## GaScO3 (R-3)
SevenNet-0 (machine-learned potential) results
volume of the conventional unit cell (hexagonal axes): 329.6 Å³
number of formula units Z: 6

## beta-trisilicon tetranitride
r²SCAN results
volume of the conventional unit cell (Z = 2): 145.5 Å³

## AcLu3O6 (#8)
r²SCAN results
volume of the conventional unit cell: 283.9 Å³
number of formula units Z: 2

## diamond-cubic germanium
PBEsol results
volume of the conventional unit cell (8 atoms): 184.1 Å³

## BaPdPO6 (#149)
PBEsol results
volume of the conventional unit cell (9 atoms): 120.2 Å³

## CsZn2TlSb2 (#164)
r2SCAN+rVV10 results
volume of the conventional unit cell: 192.2 Å³
number of formula units Z: 1
volume per atom: 32.03 Å³

## sodium fluoborate (NaBF4) (#31)
r²SCAN results
volume of the conventional unit cell (Z = 2): 141.5 Å³
volume per atom: 11.79 Å³

## SrBiO2I (#12)
r2SCAN+rVV10 results
volume of the conventional unit cell: 455.4 Å³
number of formula units Z: 4
volume per atom: 22.77 Å³

## HfTiCN (#123)
SevenNet-0 (machine-learned potential) results
volume of the conventional unit cell: 44.39 Å³
number of formula units Z: 1
volume per atom: 11.10 Å³

## In3Te (R-3m)
r2SCAN+rVV10 results
volume of the conventional unit cell (hexagonal axes, Z = 3): 345.4 Å³
volume per atom: 28.78 Å³

## R-niobia
PW91 results
volume of the conventional unit cell (Z = 2): 205.6 Å³

## Sr2ZnNBi (#11)
r²SCAN results
volume of the conventional unit cell: 258.8 Å³
number of formula units Z: 2

## Ba2AgAu3As4 (#115)
r²SCAN results
volume of the conventional unit cell (Z = 1): 232.7 Å³

## potassium calcium triiodide (KCaI3) (#221)
r²SCAN results
volume of the conventional unit cell: 232.3 Å³
number of formula units Z: 1
volume per atom: 46.47 Å³

## AgCuHgGeTe4 (P1)
PBEsol results
volume of the conventional unit cell (Z = 3): 712.5 Å³
volume per atom: 29.69 Å³

## SrBi2HfO6 (#146)
HSE06 results
volume of the conventional unit cell (hexagonal axes, 30 atoms): 475.1 Å³
volume per atom: 15.84 Å³

## ScIr3B (#221)
PBEsol results
volume of the conventional unit cell: 68.90 Å³
number of atoms in the cell: 5
volume per atom: 13.78 Å³

## silicon dioxide (SiO2) (#141)
PET-OMAD-S+D3(BJ) (machine-learned potential) results
volume of the conventional unit cell: 102.1 Å³
number of formula units Z: 4
volume per atom: 8.511 Å³

## CdHgTe2 (P3m1)
r²SCAN results
volume of the conventional unit cell: 141.8 Å³
number of formula units Z: 1
volume per atom: 35.45 Å³

## CuC6O4N6H4 (#12)
r2SCAN+rVV10 results
volume of the conventional unit cell: 981.1 Å³
number of atoms in the cell: 84

## pyrite-type nickel diarsenide
PBEsol results
volume of the conventional unit cell: 186.3 Å³
number of atoms in the cell: 12

## In2GaAlN4 (#6)
MACE-MPA-0 (machine-learned potential) results
volume of the conventional unit cell: 107.8 Å³
number of formula units Z: 1

## tungsten(IV) selenide (WSe2) (#187)
r2SCAN+D4 results
volume of the conventional unit cell: 68.07 Å³
number of atoms in the cell: 3

## MgZn2As2 (#164)
TM results
remark: doubtful: the cell isn't fully relaxed
volume of the conventional unit cell (5 atoms): 92.33 Å³

## BSe (P-3m1)
SevenNet-0+D3(BJ) (machine-learned potential) results
remark: doubtful: it relaxed to a cell whose proportions differ from the given one's by over 8%
volume of the conventional unit cell (4 atoms): 62.71 Å³
volume per atom: 15.68 Å³

## Hg4S2TeSe (#115)
CHGNet 0.3.0 (machine-learned potential) results
volume of the conventional unit cell: 481.7 Å³
number of formula units Z: 2

## Mg2CdZnO4 (#156)
PBEsol results
volume of the conventional unit cell (8 atoms): 102.9 Å³

## MnFeIr3Ni3 (#115)
PET-OMat-S (machine-learned potential) results
volume of the conventional unit cell: 100.4 Å³
number of atoms in the cell: 8

## Pb2SnMgTe4 (#2)
PBEsol results
volume of the conventional unit cell (8 atoms): 247.7 Å³

## Sc2Ti3Ir (#166)
HISS results
volume of the conventional unit cell (hexagonal axes): 340.2 Å³
number of atoms in the cell: 18

## Sc2Ir3Sn2 (R3m)
PBEsol results
volume of the conventional unit cell (hexagonal axes): 379.7 Å³
number of formula units Z: 3

## Zr5CuP3 (#193)
r²SCAN results
volume of the conventional unit cell: 308.9 Å³
number of formula units Z: 2